Computed values

Task: estimate the r2SCAN with HSE06 band edges result for an As atom occupying a Se lattice site in sphalerite zinc selenide (in the growth that favours it most) (remark: further charges may be stable).
Answer: ΔE$_{f}$(q = +1) with the Fermi energy at the VBM 1.36 eV, ΔE$_{f}$(q = 0) with the Fermi energy at the VBM 0.98 eV and ΔE$_{f}$(q = -1) with the Fermi energy at the VBM 1.73 eV

Task: estimate the r2SCAN+rVV10 with HSE06 band edges result for N on Se's site in BaHgSe2 (space group Pmc21) (site 2b at 0.5 0.02 0.28, in the growth that favours it most).
Answer: ΔE$_{f}$(q = +3) with the Fermi energy at the VBM 4.07 eV, ΔE$_{f}$(q = +2) with the Fermi energy at the VBM 3.48 eV, ΔE$_{f}$(q = +1) with the Fermi energy at the VBM 3.83 eV, ΔE$_{f}$(q = 0) with the Fermi energy at the VBM 4.49 eV and ΔE$_{f}$(q = -1) with the Fermi energy at the VBM 5.17 eV

Q: What does r2SCAN+rVV10 with HSE06 band edges give for a Br atom occupying a Se lattice site in BiSiSe$_{3}$ (space group R$\bar{3}$, No. 148) (in the growth that favours it most)?
A: The ΔE$_{f}$(q = +1) with the Fermi energy at the VBM is -0.01 eV and the ΔE$_{f}$(q = -1) with the Fermi energy at the VBM is 1.66 eV.

Q: What does r2SCAN with HSE06 band edges give for a S atom occupying a Se lattice site in FeSbSe (space group P2$_{1}$/c, No. 14) (in the growth that favours it most)?
A: The ΔE$_{f}$(q = 0) with the Fermi energy at the VBM is 0.03 eV.

Task: estimate the r2SCAN with HSE06 band edges result for an Ag vacancy defect in Ag$_{3}$P$_{11}$ (space group Cm, No. 8) (site 2a at 0 0 0, in the growth that favours it most) (remark: From another starting structure this defect rearranged the whole cell, so a lower form exists, its energies are upper limits, and its levels may be wrong).
Answer: ΔE$_{f}$(q = 0) with the Fermi energy at the VBM 0.95 eV and ΔE$_{f}$(q = -1) with the Fermi energy at the VBM 0.99 eV

Task: estimate the r2SCAN with HSE06 band edges result for the N self-interstitial in ordered Ga$_{0.5}$Al$_{0.5}$N (space group Pmc2$_{1}$, No. 26) (in the growth that favours it most) (remark: further charges may be stable).
Answer: ΔE$_{f}$(q = +3) with the Fermi energy at the VBM 2.92 eV, ΔE$_{f}$(q = +2) with the Fermi energy at the VBM 3.10 eV, ΔE$_{f}$(q = +1) with the Fermi energy at the VBM 3.53 eV, ΔE$_{f}$(q = 0) with the Fermi energy at the VBM 5.84 eV and ΔE$_{f}$(q = -1) with the Fermi energy at the VBM 8.71 eV

Task: estimate the r2SCAN with HSE06 band edges result for a F atom occupying a Se lattice site in ZnAlAsSe (space group R3m, No. 160) (in the growth that favours it most).
Answer: ΔE$_{f}$(q = +1) with the Fermi energy at the VBM 0.57 eV, ΔE$_{f}$(q = 0) with the Fermi energy at the VBM 2.71 eV and ΔE$_{f}$(q = -1) with the Fermi energy at the VBM 3.95 eV

Q: What does r2SCAN with HSE06 band edges give for a W vacancy defect in ScWN$_{3}$ (space group R3c, No. 161) (in equilibrium with the phases into which the crystal would decompose) (remark: further charges may be stable)?
A: The ΔE$_{f}$(q = +2) with the Fermi energy at the VBM is 0.67 eV, the ΔE$_{f}$(q = +1) with the Fermi energy at the VBM is 2.86 eV, the ΔE$_{f}$(q = 0) with the Fermi energy at the VBM is 4.53 eV, the ΔE$_{f}$(q = -4) with the Fermi energy at the VBM is 12.24 eV, the ΔE$_{f}$(q = -5) with the Fermi energy at the VBM is 14.24 eV and the ΔE$_{f}$(q = -6) with the Fermi energy at the VBM is 15.26 eV.

Q: What does r2SCAN with HSE06 band edges give for Sr vacancy in SrHfO3 (space group Pnma) (in the growth that favours it most)?
A: The ΔE$_{f}$(q = +2) with the Fermi energy at the VBM is 3.09 eV, the ΔE$_{f}$(q = +1) with the Fermi energy at the VBM is 3.63 eV, the ΔE$_{f}$(q = -1) with the Fermi energy at the VBM is 4.73 eV and the ΔE$_{f}$(q = -2) with the Fermi energy at the VBM is 5.82 eV.

Q: What does r2SCAN with HSE06 band edges give for a Ga vacancy defect in LaGaOS$_{2}$ (space group Pbcm, No. 57) (in the growth that favours it most)?
A: The ΔE$_{f}$(q = +1) with the Fermi energy at the VBM is 1.27 eV, the ΔE$_{f}$(q = 0) with the Fermi energy at the VBM is 2.49 eV, the ΔE$_{f}$(q = -1) with the Fermi energy at the VBM is 2.61 eV, the ΔE$_{f}$(q = -2) with the Fermi energy at the VBM is 4.21 eV and the ΔE$_{f}$(q = -3) with the Fermi energy at the VBM is 5.31 eV.

Q: What does r2SCAN with HSE06 band edges give for the O self-interstitial in K$_{3}$VO$_{3}$S (space group P2$_{1}$/m, No. 11) (in the growth that favours it most)?
A: The ΔE$_{f}$(q = +1) with the Fermi energy at the VBM is 1.12 eV, the ΔE$_{f}$(q = 0) with the Fermi energy at the VBM is 1.77 eV, the ΔE$_{f}$(q = -1) with the Fermi energy at the VBM is 4.83 eV and the ΔE$_{f}$(q = -2) with the Fermi energy at the VBM is 8.00 eV.

Q: What does r2SCAN+rVV10 with HSE06 band edges give for a Se atom occupying a Te lattice site in barium tritelluride (space group P$\bar{4}$2$_{1}$m, No. 113) (site 4e at 0.2 0.7 0.5, in the growth that favours it most)?
A: The ΔE$_{f}$(q = 0) with the Fermi energy at the VBM is 0.16 eV, the ΔE$_{f}$(q = -1) with the Fermi energy at the VBM is 1.90 eV and the ΔE$_{f}$(q = -2) with the Fermi energy at the VBM is 3.54 eV.

Q: What does r2SCAN with HSE06 band edges give for the Si self-interstitial in titanium orthosilicate (space group F$\bar{4}$3m, No. 216) (in the growth that favours it most) (remark: further charges may be stable)?
A: The ΔE$_{f}$(q = +2) with the Fermi energy at the VBM is -2.24 eV and the ΔE$_{f}$(q = 0) with the Fermi energy at the VBM is 4.53 eV.

Task: estimate the r2SCAN with HSE06 band edges result for a Se vacancy defect in Cu$_{2}$Ga$_{2}$SeS$_{3}$ (space group C2, No. 5) (in the growth that favours it most).
Answer: ΔE$_{f}$(q = +2) with the Fermi energy at the VBM 1.36 eV, ΔE$_{f}$(q = +1) with the Fermi energy at the VBM 2.52 eV, ΔE$_{f}$(q = 0) with the Fermi energy at the VBM 1.78 eV, ΔE$_{f}$(q = -1) with the Fermi energy at the VBM 3.31 eV and ΔE$_{f}$(q = -2) with the Fermi energy at the VBM 5.01 eV

Q: What does r2SCAN with HSE06 band edges give for an As-on-In antisite in ordered In$_{0.125}$Ga$_{0.875}$As (space group F$\bar{4}$3m, No. 216) (in the growth that favours it most) (remark: further charges may be stable)?
A: The ΔE$_{f}$(q = +2) with the Fermi energy at the VBM is 0.02 eV and the ΔE$_{f}$(q = +1) with the Fermi energy at the VBM is 0.45 eV.

Task: estimate the r2SCAN with HSE06 band edges result for N on O's site in ilmenite-type ZnTiO3 (space group R-3) (in the growth that favours it most) (remark: further charges may be stable).
Answer: ΔE$_{f}$(q = +3) with the Fermi energy at the VBM -2.14 eV, ΔE$_{f}$(q = +1) with the Fermi energy at the VBM 1.15 eV, ΔE$_{f}$(q = 0) with the Fermi energy at the VBM 2.74 eV and ΔE$_{f}$(q = -1) with the Fermi energy at the VBM 4.55 eV